DFT results

cubic InP(110) with a trigonal Sc2C(0001) overlayer | r2SCAN+rVV10 with HSE06 band edges (remark: this method failed a lab check: a barrier's change between two metals on one substrate) | barrier height Φ_Bn 0.29 eV | barrier height Φ_Bp 1.09 eV
palmierite-type Ba3V2O8(01-15) with a tetragonal TiSb2(101) overlayer | r2SCAN+rVV10 with HSE06 band edges (remark: this method failed a lab check: a barrier's change between two metals on one substrate) | barrier height Φ_Bn 0.883 eV | barrier height Φ_Bp 4.46 eV
Rh(111) on In2O3(110) (bixbyite structure) | r2SCAN+rVV10 with HSE06 band edges | barrier height Φ_Bn 0.0644 eV
MnPd3 on 6H-SiC(000-1) | r2SCAN with HSE06 band edges (remark: this method failed its lab check) | barrier height Φ_Bn 0.87 eV | barrier height Φ_Bp 2.04 eV
cubic Cu3NbS4(110) with a C15 YPt2(110) overlayer | r2SCAN+rVV10 with HSE06 band edges (remark: this method failed a lab check: a barrier's change between two metals on one substrate) | barrier height Φ_Bn 0.79 eV | barrier height Φ_Bp 1.79 eV
rock-salt NdN(100) with an AlB2-type YSi2(10-10) overlayer | r2SCAN+rVV10 with HSE06 band edges (remark: this method failed a lab check: a barrier's change between two metals on one substrate; 4f levels left out) | barrier height Φ_Bn -0.263 eV | barrier height Φ_Bp 0.758 eV
1L-arsenene in contact with 1T-TaSe2 | r2SCAN+rVV10 with HSE06 band edges (remark: this method failed a lab check: a barrier's change between two contacts, against spectra) | barrier height Φ_Bn 1.252 eV | barrier height Φ_Bp 0.852 eV
Pb(001)/CaO(001) stack | r2SCAN+rVV10 with HSE06 band edges | barrier height Φ_Bn 3.00 eV
cubic CaO(100) with a cubic VN(100) overlayer | r2SCAN+rVV10 with HSE06 band edges (remark: this method failed a lab check: a barrier's change between two metals on one substrate) | barrier height Φ_Bn 1.91 eV | barrier height Φ_Bp 3.40 eV
enargite-type Cu3PSe4(110) with an orthorhombic Nb2B3(010) overlayer | r2SCAN+rVV10 with HSE06 band edges (remark: this method failed a lab check: a barrier's change between two metals on one substrate) | barrier height Φ_Bn 0.65 eV | barrier height Φ_Bp 0.42 eV
cubic Na2S(111) with a fcc Au(111) overlayer | r2SCAN+rVV10 with HSE06 band edges (remark: this method failed a lab check: a barrier's change between two metals on one substrate) | barrier height Φ_Bn 1.84 eV | barrier height Φ_Bp 1.75 eV
Rh(111)/MgF2(101) stack | r2SCAN+rVV10 with HSE06 band edges | barrier height Φ_Bn 3.85 eV
CuPd(110)/HfSiO4(101) stack | r2SCAN+rVV10 with HSE06 band edges | barrier height Φ_Bn 4.01 eV
interface between TiH2 and ZnO(0001) | r2SCAN with HSE06 band edges (remark: this method failed its lab check) | barrier height Φ_Bn -1.38 eV | barrier height Φ_Bp 3.88 eV
N_Si substitutional defect at the C54 TiSi2(010)/Si(001) interface, 1.35×10¹⁴/cm² | DFT-HSE06 (remark: another sort of site lies lower; a nearly equal site gives another shift; an idealized interface; the same calculation in r2SCAN failed its lab check) | Schottky barrier height for electrons, φ_Bn 0.70 eV | barrier height for hole injection from the contact 0.45 eV
interface between ZrRuSi and F-terminated diamond(111) | r2SCAN with HSE06 band edges (remark: this method failed its lab check) | barrier height Φ_Bn 1.30 eV | barrier height Φ_Bp 3.99 eV
trigonal SrMg2As2(0001) with a L12 NbIr3(110) overlayer | r2SCAN+rVV10 with HSE06 band edges (remark: this method failed a lab check: a barrier's change between two metals on one substrate) | barrier height Φ_Bn 0.78 eV | barrier height Φ_Bp 1.08 eV
C2/c Cu6Sn5(001) on Cmce P(010) | r2SCAN+rVV10 with HSE06 band edges (remark: this method failed a lab check: a barrier's change between two metals on one substrate) | barrier height Φ_Bn 0.27 eV | barrier height Φ_Bp 0.12 eV
P63/mmc Ti2InN(0001) on Pnnm InS(101) | r2SCAN+rVV10 with HSE06 band edges (remark: this method failed a lab check: a barrier's change between two metals on one substrate) | barrier height Φ_Bn 0.670 eV | barrier height Φ_Bp 1.22 eV
cubic CuI(110) with an orthorhombic Co2Si(100) overlayer | r2SCAN+rVV10 with HSE06 band edges (remark: this method failed a lab check: a barrier's change between two metals on one substrate) | barrier height Φ_Bn 1.74 eV | barrier height Φ_Bp 0.815 eV
C2/m NbTe2(20-1) on R-3m RbNdO2(0001) | r2SCAN+rVV10 with HSE06 band edges (remark: this method failed a lab check: a barrier's change between two metals on one substrate; 4f levels left out) | barrier height Φ_Bn 4.05 eV | barrier height Φ_Bp 0.738 eV
Pd(111)/NaF(001) stack | r2SCAN+rVV10 with HSE06 band edges | barrier height Φ_Bn 4.58 eV
interface between V3Si and Si(001), with interfacial Mg | r2SCAN with HSE06 band edges (remark: this method failed its lab check) | barrier height Φ_Bn 0.41 eV | barrier height Φ_Bp 0.71 eV
W(110)/WO3(−101) stack | r2SCAN+rVV10 with HSE06 band edges | barrier height Φ_Bn -0.05 eV